Li2Mn3RhO8 (No. 12) by r²SCAN+U shifted to the HSE06 gap → long-wavelength refractive index 2.32, ε_inf 5.37, refractive index at a wavelength of 589 nm 2.48, optical anisotropy Δn in the long-wavelength limit 0.098, birefringence at 589 nm 0.126, photon energy hν at the 1 per micron onset of direct absorption 2.47 eV